{"compound": "Cd2Zn2TeSe2S", "space_group": "P2, No. 3", "method": "PET-OMAD-S (machine-learned potential)", "unit cell volume [Å³]": 205.2, "number of formula units Z": 1}
{"compound": "orthorhombic perovskite HfSrO3", "space_group": "Pnma, No. 62", "method": "HSE06", "unit cell volume (20 atoms) [Å³]": 273.0}
{"compound": "orthorhombic MoCaO3", "method": "r2SCAN", "unit cell volume [Å³]": 236.8, "number of atoms in the cell": 20}
{"compound": "calcium chromium niobium oxide Ca2CrNbO6", "space_group": "P21/c, No. 14", "method": "r2SCAN", "unit cell volume (Z = 2) [Å³]": 229.0}
{"compound": "ZrTi6Sn3Si", "space_group": "R3m", "method": "PBEsol", "unit cell volume (hexagonal axes, Z = 3) [Å³]": 589.8}
{"compound": "niobium arsenide NbAs", "space_group": "I41md, No. 109", "method": "PET-OMAD-S (machine-learned potential)", "unit cell volume (8 atoms) [Å³]": 137.6}
{"compound": "Ba-Ni-Au compound Ba6NiAu", "space_group": "P-31c, No. 163", "method": "PBEsol", "unit cell volume (16 atoms) [Å³]": 750.9, "volume per atom [Å³]": 46.93}
{"compound": "Cs2TaCl4I2", "space_group": "I4/mmm", "method": "r2SCAN-L", "unit cell volume [Å³]": 627.3, "number of formula units Z": 2}
{"compound": "Ta2CSi", "space_group": "R-3m", "method": "PET-MAD-S 1.6 (machine-learned potential)", "unit cell volume (hexagonal axes, 12 atoms) [Å³]": 164.8, "volume per atom [Å³]": 13.73}
{"compound": "ordered In0.75Al0.25P", "space_group": "P-43m, No. 215", "method": "r2SCAN+rVV10", "unit cell volume [Å³]": 192.7, "number of atoms in the cell": 8}
{"compound": "rubidium strontium iridium hydride RbSrIrH6", "space_group": "F-43m, No. 216", "method": "r2SCAN", "unit cell volume (Z = 4) [Å³]": 497.1}
{"compound": "Si2C3", "space_group": "C2/m, No. 12", "method": "PET-MAD-S 1.6+D3(BJ) (machine-learned potential)", "unit cell volume (Z = 4) [Å³]": 195.7}
{"compound": "Sc-Pd-Au compound ScPdAu4", "space_group": "C2/m, No. 12", "method": "PET-OMAD-S (machine-learned potential)", "unit cell volume [Å³]": 200.8, "number of formula units Z": 2, "volume per atom [Å³]": 16.73}
{"compound": "Am2Zr7O16", "space_group": "R-3", "method": "r2SCAN", "unit cell volume (hexagonal axes) [Å³]": 957.0, "number of atoms in the cell": 75}
{"compound": "lithium aluminum telluride Li3AlTe3", "space_group": "Cmc21, No. 36", "method": "r2SCAN+rVV10", "unit cell volume [Å³]": 749.6, "number of atoms in the cell": 28}
{"compound": "calcium magnesium tungsten oxide CaMgW2O8", "space_group": "P21/c, No. 14", "method": "HSE06", "unit cell volume [Å³]": 368.2, "number of formula units Z": 2, "volume per atom [Å³]": 15.34}
{"compound": "GaNaAsH", "space_group": "P3m1, No. 156", "method": "PBEsol", "unit cell volume [Å³]": 73.17, "number of atoms in the cell": 4, "volume per atom [Å³]": 18.29}
{"compound": "Ba-Ca-Pb compound BaCaPb", "space_group": "Pnma, No. 62", "method": "r2SCAN+rVV10", "unit cell volume [Å³]": 458.3, "number of formula units Z": 4}
{"compound": "chalcopyrite GaCuSe2", "space_group": "I-42d, No. 122", "method": "PET-OMAD-S+D3(BJ) (machine-learned potential)", "unit cell volume (Z = 4) [Å³]": 332.4}
{"compound": "V-Cu-Zn compound VCuZn2", "space_group": "P4/mmm, No. 123", "method": "r2SCAN", "unit cell volume [Å³]": 52.68, "number of atoms in the cell": 4, "volume per atom [Å³]": 13.17}
{"compound": "SbFeO3", "space_group": "R3c", "method": "CHGNet 0.3.0 (machine-learned potential)", "remark": "not the ground state", "unit cell volume (hexagonal axes) [Å³]": 386.9, "number of atoms in the cell": 30, "volume per atom [Å³]": 12.90}
{"compound": "lithium vanadium oxide Li9V15O32", "space_group": "P-1, No. 2", "method": "r2SCAN+U", "unit cell volume [Å³]": 564.5, "number of formula units Z": 1, "volume per atom [Å³]": 10.08}
{"compound": "H2AlCl5", "space_group": "P1, No. 1", "method": "LDA", "unit cell volume [Å³]": 157.6, "number of atoms in the cell": 8}
{"compound": "BaAlIn3", "space_group": "I4mm", "method": "r2SCAN+rVV10", "unit cell volume (10 atoms) [Å³]": 278.3, "volume per atom [Å³]": 27.83}
{"compound": "Hf6Co16Ge7", "space_group": "Fm-3m", "method": "r2SCAN", "unit cell volume (Z = 4) [Å³]": 1520}
{"compound": "tantalum tungsten vanadium carbide TaWV2C4", "space_group": "P2/m, No. 10", "method": "PBEsol", "unit cell volume [Å³]": 77.61, "number of formula units Z": 1, "volume per atom [Å³]": 9.701}
{"compound": "Ca5(BO3)3F", "space_group": "Cm", "method": "rev-vdW-DF2", "unit cell volume [Å³]": 453.2, "number of atoms in the cell": 36}
{"compound": "SnGeSiO6", "space_group": "P312, No. 149", "method": "revPBE0", "unit cell volume (9 atoms) [Å³]": 86.82}
{"compound": "cesium magnesium chloride Cs2MgCl4", "space_group": "Fd-3m, No. 227", "method": "r2SCAN", "unit cell volume [Å³]": 2104, "number of formula units Z": 8}
{"compound": "gallium telluride Ga2Te5", "space_group": "I4/m, No. 87", "method": "PET-OMat-S (machine-learned potential)", "unit cell volume [Å³]": 474.3, "number of atoms in the cell": 14, "volume per atom [Å³]": 33.88}
{"compound": "LaGa3", "space_group": "P63/mmc", "method": "PBE", "unit cell volume (8 atoms) [Å³]": 175.4}
{"compound": "ordered Ga0.8Al0.2As", "space_group": "I-4, No. 82", "method": "PET-MAD-S 1.6+D3(BJ) (machine-learned potential)", "unit cell volume [Å³]": 449.4, "number of atoms in the cell": 20, "volume per atom [Å³]": 22.47}